## CeLu3Ru3 (space group R3m, #160)
r²SCAN results
mean interband ε″ (800–2500 nm): 32

## CoZn2Si (space group P63/mmc, #194)
r²SCAN results
mean interband ε″ (800–2500 nm): 14

## PdAu6In2 (space group C2/m, #12)
r²SCAN results
mean interband ε″ (800–2500 nm): 31

## Y6Pt2Te3Se (space group C2/m, #12)
r2SCAN+rVV10 results
mean interband ε″ (800–2500 nm): 18

## YAg2Sn3Se6 (space group C2/m, #12)
r2SCAN+rVV10 results
mean interband ε″ (800–2500 nm): 6.2

## Y6GeSi2Se3 (space group C2/m, #12)
r²SCAN results
mean interband ε″ (800–2500 nm): 13

## Nb2Al3 (space group Fdd2, #43)
r²SCAN results
mean interband ε″ (800–2500 nm): 31

## ErFe2B2 (space group I4/mmm, #139)
r²SCAN results
mean interband ε″ (800–2500 nm): 28

## Y2Ga3Ge (space group Pmm2, #25)
r²SCAN results
mean interband ε″ (800–2500 nm): 11

## CoPd4Au (space group Pmmm)
r²SCAN results
mean interband ε″ (800–2500 nm): 47

## ScGa3 (space group R-3m, #166)
r²SCAN results
mean interband ε″ (800–2500 nm): 63

## Ir2Ga (space group Cmc21, #36)
r²SCAN results
mean interband ε″ (800–2500 nm): 42

## Pd7Al2Si2 (space group Imm2, #44)
r²SCAN results
mean interband ε″ (800–2500 nm): 39

## Ni4CBi2 (space group I4/mmm, #139)
r²SCAN results
mean interband ε″ (800–2500 nm): 38

## Sr3Sc2ZrAs6 (space group C2/m)
r2SCAN+rVV10 results
mean interband ε″ (800–2500 nm): 13

## Ru2PdGa3 (space group P4/mmm, #123)
r²SCAN results
mean interband ε″ (800–2500 nm): 22